Calculations on Pd4Bi in Imma with r2SCAN yield a bismuth electric field gradient (V_zz) of 13.5 ×10²¹ V/m², a η_Q(Bi) of 0.67, a size of the Bi NMR quadrupolar coupling C_Q of 138 MHz and a Bi NQR frequency ν_NQR (highest line) of 22.2 MHz. With r2SCAN+U+rVV10, we obtain for Tl2InCrBr6 in P2_1/c, No. 14 a chromium electric field gradient (V_zz) of 0.43 ×10²¹ V/m², a η_Q(Cr) of 0.22, a size of the Cr NMR quadrupolar coupling C_Q of 1.57 MHz and a Cr NQR frequency ν_NQR (highest line) of 0.790 MHz. With r2SCAN, we obtain for LiSrPdAs2 in I-4m2, No. 119 a lithium electric field gradient (V_zz) of -0.03 ×10²¹ V/m², a strontium electric field gradient (V_zz) of -0.12 ×10²¹ V/m², a η_Q(Sr) of 0.00, a size of the Sr NMR quadrupolar coupling C_Q of 0.849 MHz, a Sr NQR frequency ν_NQR (highest line) of 0.141 MHz and an arsenic electric field gradient (V_zz) of 19.8 ×10²¹ V/m². Calculations on NbAu2Zn in P4/mmm, No. 123 with r2SCAN yield a niobium electric field gradient (V_zz) of 3.24 ×10²¹ V/m², a η_Q(Nb) of 0.00, a size of the Nb NMR quadrupolar coupling C_Q of 25.1 MHz, a Nb NQR frequency ν_NQR (highest line) of 4.18 MHz, a zinc electric field gradient (V_zz) of -0.21 ×10²¹ V/m² and a η_Q(Zn) of 0.00. With r2SCAN, we obtain for Na3Al(BO3)2 in P-3m1, No. 164 an aluminum electric field gradient (V_zz) of 0.12 ×10²¹ V/m², a η_Q(Al) of 0.00, a size of the Al NMR quadrupolar coupling C_Q of 0.426 MHz, an Al NQR frequency ν_NQR (highest line) of 0.128 MHz, a boron electric field gradient (V_zz) of 2.77 ×10²¹ V/m² and a η_Q(B) of 0.00. Calculations on Ta3Si in P4_2/n, No. 86 with r2SCAN yield a silicon electric field gradient (V_zz) of 1.85 ×10²¹ V/m² and a η_Q(Si) of 0.36. Calculations on Sn2Sb in I4/mmm, No. 139 with r2SCAN+rVV10 yield an antimony electric field gradient (V_zz) of -3.78 ×10²¹ V/m², a η_Q(Sb) of 0.00, a size of the Sb NMR quadrupolar coupling C_Q of 49.6 MHz and a Sb NQR frequency ν_NQR (highest line) of 14.9 MHz. Calculations on Rb2CuBr3 in Pnma with r2SCAN+rVV10 yield a copper electric field gradient (V_zz) of -1.94 ×10²¹ V/m², a η_Q(Cu) of 0.77, a size of the Cu NMR quadrupolar coupling C_Q of 10.3 MHz and a Cu NQR frequency ν_NQR (highest line) of 5.65 MHz. With r2SCAN, we obtain for Y4Ta2Si3C3 in C2/c, No. 15 a tantalum electric field gradient (V_zz) of 10.1 ×10²¹ V/m², a η_Q(Ta) of 0.21, a size of the Ta NMR quadrupolar coupling C_Q of 773 MHz and a Ta NQR frequency ν_NQR (highest line) of 165 MHz. With r2SCAN, we obtain for Zr2FeZn3 in R-3m, No. 166 a zinc electric field gradient (V_zz) of -3.14 ×10²¹ V/m², a η_Q(Zn) of 0.97, a size of the Zn NMR quadrupolar coupling C_Q of 9.25 MHz and a Zn NQR frequency ν_NQR (highest line) of 2.46 MHz. Calculations on La2Pt4Sb3As in P-4m2 with r2SCAN yield a lanthanum electric field gradient (V_zz) of -2.07 ×10²¹ V/m², a η_Q(La) of 0.53, a size of the La NMR quadrupolar coupling C_Q of 10.3 MHz, a La NQR frequency ν_NQR (highest line) of 2.15 MHz, an arsenic electric field gradient (V_zz) of -7.47 ×10²¹ V/m² and a η_Q(As) of 0.00. With r2SCAN, we obtain for TaBe12 in I4/mmm, No. 139 a tantalum electric field gradient (V_zz) of -5.68 ×10²¹ V/m², a η_Q(Ta) of 0.00, a size of the Ta NMR quadrupolar coupling C_Q of 435 MHz and a Ta NQR frequency ν_NQR (highest line) of 93.2 MHz. Calculations on Ba2Sc2Mg15 in R-3m, No. 166 with r2SCAN yield a scandium electric field gradient (V_zz) of 0.57 ×10²¹ V/m², a η_Q(Sc) of 0.00, a size of the Sc NMR quadrupolar coupling C_Q of 3.03 MHz and a Sc NQR frequency ν_NQR (highest line) of 0.650 MHz. Calculations on Y2Cu(SO4)2(TeO3)2 in P-1, No. 2 with r2SCAN yield an yttrium electric field gradient (V_zz) of 3.27 ×10²¹ V/m², a η_Q(Y) of 0.81, a copper electric field gradient (V_zz) of -16.4 ×10²¹ V/m², a η_Q(Cu) of 0.28, a size of the Cu NMR quadrupolar coupling C_Q of 87.4 MHz and a Cu NQR frequency ν_NQR (highest line) of 44.3 MHz. Calculations on Y3Pt9GaB2 in P-3m1, No. 164 with r2SCAN yield a gallium electric field gradient (V_zz) of -10.2 ×10²¹ V/m², a η_Q(Ga) of 0.00, a size of the Ga NMR quadrupolar coupling C_Q of 42.0 MHz, a Ga NQR frequency ν_NQR (highest line) of 21.0 MHz, a boron electric field gradient (V_zz) of -0.23 ×10²¹ V/m² and a η_Q(B) of 0.00. Calculations on AgAuZn4 in C2/m with r2SCAN yield a silver electric field gradient (V_zz) of -5.19 ×10²¹ V/m² and a η_Q(Ag) of 0.55. With r2SCAN, we obtain for MgAg4Ga3 in C2/m, No. 12 a magnesium electric field gradient (V_zz) of -0.13 ×10²¹ V/m², a η_Q(Mg) of 0.05, a size of the Mg NMR quadrupolar coupling C_Q of 0.617 MHz and a Mg NQR frequency ν_NQR (highest line) of 0.185 MHz. With r2SCAN+rVV10, we obtain for CsCuWS4 in P2_1/m, No. 11 a cesium electric field gradient (V_zz) of -1.28 ×10²¹ V/m², a η_Q(Cs) of 0.01, a size of the Cs NMR quadrupolar coupling C_Q of 0.106 MHz, a Cs NQR frequency ν_NQR (highest line) of 0.023 MHz, a copper electric field gradient (V_zz) of -1.57 ×10²¹ V/m² and a η_Q(Cu) of 0.29. With r2SCAN, we obtain for RbRhUS3 in Cmcm, No. 63 a rubidium electric field gradient (V_zz) of 4.37 ×10²¹ V/m², a η_Q(Rb) of 0.30, a size of the Rb NMR quadrupolar coupling C_Q of 14.1 MHz, a Rb NQR frequency ν_NQR (highest line) of 7.15 MHz, a rhodium electric field gradient (V_zz) of -11.5 ×10²¹ V/m² and a η_Q(Rh) of 0.94. Calculations on CaMg2MnH8 in P-3m1, No. 164 with r2SCAN yield a calcium electric field gradient (V_zz) of -1.42 ×10²¹ V/m², a η_Q(Ca) of 0.00, a size of the Ca NMR quadrupolar coupling C_Q of 1.40 MHz, a Ca NQR frequency ν_NQR (highest line) of 0.300 MHz, a magnesium electric field gradient (V_zz) of -0.68 ×10²¹ V/m² and a η_Q(Mg) of 0.00. With r2SCAN, we obtain for AuGeP in C2 a germanium electric field gradient (V_zz) of 5.33 ×10²¹ V/m², a η_Q(Ge) of 0.06, a size of the Ge NMR quadrupolar coupling C_Q of 25.3 MHz, a Ge NQR frequency ν_NQR (highest line) of 4.21 MHz, a phosphorus electric field gradient (V_zz) of 4.32 ×10²¹ V/m² and a η_Q(P) of 0.40. Calculations on HfNiIr in P6_3/mmc, No. 194 with r2SCAN yield a hafnium electric field gradient (V_zz) of 9.75 ×10²¹ V/m², a η_Q(Hf) of 0.00, a size of the Hf NMR quadrupolar coupling C_Q of 795 MHz, a Hf NQR frequency ν_NQR (highest line) of 170 MHz, a nickel electric field gradient (V_zz) of 3.88 ×10²¹ V/m² and a η_Q(Ni) of 0.00. Calculations on AuTeBr in P21/c with r2SCAN+rVV10 yield a tellurium electric field gradient (V_zz) of -33.1 ×10²¹ V/m², a η_Q(Te) of 0.34, a bromine electric field gradient (V_zz) of 38.7 ×10²¹ V/m², a η_Q(Br) of 0.10, a size of the Br NMR quadrupolar coupling C_Q of 289 MHz and a Br NQR frequency ν_NQR (highest line) of 145 MHz. Calculations on CoRuIr in Imm2, No. 44 with r2SCAN yield a cobalt electric field gradient (V_zz) of 0.87 ×10²¹ V/m², a size of the Co NMR quadrupolar coupling C_Q of 8.79 MHz, a Co NQR frequency ν_NQR (highest line) of 1.88 MHz and a ruthenium electric field gradient (V_zz) of -1.29 ×10²¹ V/m².